According to r²SCAN+rVV10, Cmcm YSi(001) on P63mc BeO(10-10) (remark: this method failed a lab check: work of separation) has a work per unit area to separate the interface into two free surfaces of 0.91 J m⁻². At the r²SCAN level, the (100) surface plane of CsYTa2O7 (Pmc2_1) shows a surface semi-local DFT ionization potential (IP) of 4.49 eV and a surface electron affinity E_ea calculated with a semilocal XC functional of 0.70 eV. According to r²SCAN, LaZr2F11 (Ibam) (at 300 K) has an a-axis phonon thermal conductivity κ_ph of 1.3 W/(m·K), a b-axis lattice thermal conductivity of 1.1 W/(m·K) and a c-axis phonon thermal conductivity k_ph of 0.70 W/(m·K). According to r²SCAN+rVV10, GaCl3 (C2/m) has an energy above the convex hull of 0.0 meV atom⁻¹, an energy of cohesion of 3.10 eV per atom and a calculated density of 2.57 g/cm^3. Experimentally, GaCl3 (phase not stated) has a cohesive energy of 2.97 eV per atom (heats of formation) and a density of 2.47 g/cm³ (298 K). At the PBEsol level, Pb2Sn2MgTe5 (R3m) shows a lowest zone-center optical phonon frequency (negative if imaginary) of 35.93 cm⁻¹. At the r²SCAN+rVV10 level, Ra2AmS6 (P4_2/nmc) shows a VBM offset between the two spin channels of 0.16 eV and a width of the fully spin-polarized energy window above the CBM of 1.37 eV. According to r²SCAN, V12FeSn3 (Pmmm) has a mean V Bader volume of 12.5 Å³, a mean Fe Bader volume of 16.5 Å³ and a mean Sn Bader volume of 21.6 Å³. According to r²SCAN, BiP2O7 (P2_1) has an electric field gradient V_zz at Bi of 11.0 ×10²¹ V/m², a η_Q(Bi) of 0.49, a magnitude of the Bi quadrupole coupling constant of 112 MHz and a highest NQR transition frequency for Bi of 18.3 MHz. According to r²SCAN, KBePO4 (Pna2_1) has a mean K Bader volume of 19.4 Å³, a mean Be Bader volume of 1.4 Å³, a mean P Bader volume of 2.7 Å³ and a mean O Bader volume of 15.7 Å³. At the r²SCAN shifted to the HSE06 gap level, FrGaH3 (C2/m) shows a photon energy at which the direct absorption coefficient reaches 1 μm⁻¹ of 3.86 eV, a calculated absorption threshold measured from the band-gap energy of 0.11 eV, a photon energy at which the direct absorption coefficient reaches 10 μm⁻¹ of 4.51 eV, an optical absorption coefficient for vertical transitions at a wavelength of 589 nm of 0.00 per μm and an ideal solar conversion efficiency of a 0.5 micron thick PV cell without phonon-assisted absorption of 0.1 %. According to r²SCAN+rVV10, Sr3La3ScTe8 (R-3m) has an Im ε_inter at ħω = 3 eV of 4.8 and an Im ε_inter at ħω = 5 eV of 6.8. At the r²SCAN+U level, KPu2O7 (Pm) shows a ⟨q_Bader⟩(K) of 0.90 e, a ⟨q_Bader⟩(Pu) of 2.76 e and a ⟨q_Bader⟩(O) of -0.92 e. At the r²SCAN level, LiSr4Si4N8F (P4nc) shows a calculated energy gap of 2.74 eV. According to r²SCAN, Li3FeN2 (Ibam) (at 600 K) has a median speed of the phonons responsible for heat conduction along the hardest heat-flow direction of 4.0 km/s and a median phonon lifetime (heat-carrying modes, minimum-κ direction) of 2.9 ps. According to r²SCAN, Li5BiMgSn5O16 (C222_1) has an atomic volume of 12.0 Å³/atom. At the r²SCAN level, La4Ni2Sn5 (C2/m) shows a mean La Bader volume of 25.0 Å³, a mean Ni Bader volume of 16.8 Å³ and a mean Sn Bader volume of 31.1 Å³. According to HSE06, BaCdO2 (P4/nmm) has a strong-absorption onset (α = 10 μm⁻¹) of 3.865 eV, a R at 589 nm of 12.33 %, a 589 nm refractive index of 2.083, a k (589 nm) of 0.000, a 193 nm refractive index of 2.333 and a k (193 nm) of 0.720. At the HSE06 level, ordered CdGeAs1.5P0.5 (C2) shows a bulk modulus calculated with the HSE06 hybrid functional of 65 GPa, a HSE06 shear modulus G of 34 GPa and a Young's modulus E from the HSE06 hybrid functional of 87 GPa. According to r²SCAN shifted to the HSE06 gap, CsB3H8 (Cmcm) has a refractive index at 589 nm for light polarized along a of 1.59, a n_b(589 nm) of 1.63 and a refractive index at 589 nm for light polarized along c of 1.66. According to r²SCAN with HSE06 band edges, a Ca_Zn center in garnet-type Ca3Zn3Te2O12 has a (1+/0) thermodynamic transition level above the valence band edge of 0.75 eV and a donor ionization energy (1+/0) of 3.48 eV. At the r²SCAN+rVV10 level, C8H8N2O2S4Zn (P-1) shows an energy above the convex hull of 345 meV atom⁻¹, an energy of cohesion of 4.48 eV per atom and a calculated density of 1.98 g/cm^3. According to r²SCAN+U, FeSnSbO6 (P4_2nm) (temperature: 600 K) has a phonon frequency below which 50% of the heat is carried for a grain size of 100 nm of 108 cm⁻¹ and a phonon frequency below which 90% of the heat is carried for a grain size of 100 nm of 257 cm⁻¹. At the r²SCAN level, ordered ZnS0.75Se0.125Te0.125 (R3m) (remark: doubtful) shows a κ_L along the c axis at room temperature of 8.656 W/(m·K). According to r²SCAN+rVV10, PaSbS4 (C2/m) has an electron band mass of 3.10 m0. According to r²SCAN, La3Rh4Bi2Sb2 (P-3m1) has a resistivity–mean free path product along the worst axis of 59.4 ×10⁻¹⁶ Ω m². According to PET-OMAD-S+D3(BJ) (machine-learned potential), InGeS3 (P-31m) has a Hill shear modulus of 26.51 GPa, an E_VRH of 66.21 GPa, an elastic stiffness constant C11 of 136.9 GPa, an elastic stiffness constant C12 of 36.21 GPa, an elastic stiffness constant C13 of 10.89 GPa and an elastic stiffness constant C33 of 54.46 GPa. At the r²SCAN level, an ultrathin sheet of SnAsSe3 shows an electronic density of states near the Fermi level (within about 0.2 eV) of 0.486 states/eV per atom. According to r²SCAN+rVV10, Pnma Ni2Ge(100) on C2/c BiVO4(010) (remark: this method failed a lab check: work of separation) has a work per unit area to separate the interface into two free surfaces of 1.10 J m⁻². At the r²SCAN level, BaLa2MnN4 (Cmcm) (remark: has imaginary modes; without LO-TO splitting) shows a top zone-centre optical mode of 693 cm⁻¹. At the DD-RSH-CAM level, a V_O center in Cd2B2O5 (P-1) (Wyckoff position 2i (0.27, 0.7, 0.06)) (remark: further charges may be stable) shows a (2+/0) thermodynamic transition level above the valence band edge of 4.10 eV and a (2+/0) thermodynamic transition level below the conduction band edge of 2.16 eV. According to r²SCAN, PdAgZn2 (P2/m) has a mean Pd Bader volume of 17.2 Å³, a mean Ag Bader volume of 17.4 Å³ and a mean Zn Bader volume of 12.2 Å³. At the r²SCAN+rVV10 level, the (011) surface of Cs2ZnBr4 (Pnma) shows a surface formation energy of 0.22 J m⁻².